Computed values

| Compound | Space group | Method | Result |
|---|---|---|---|
| BiAlTeO6 | P-31c, trigonal | HSEsol | conventional cell volume 218.7 Å³; number of atoms in the cell 18 |
| Ge3SeTe2 | P3m1, trigonal | vdW-DF-C09 | volume of the unit cell 155.6 Å³; number of formula units Z 1; volume per atom 25.93 Å³ |
| strontium sodium gold oxide Sr2NaAuO4 | P4/mmm, tetragonal | LDA | conventional cell volume 111.9 Å³; number of atoms in the cell 8 |
| chromium tantalum oxide CrTaO4 | Cmmm, orthorhombic | r²SCAN+U | unit cell volume (12 atoms) 130.3 Å³; volume per atom 10.86 Å³ |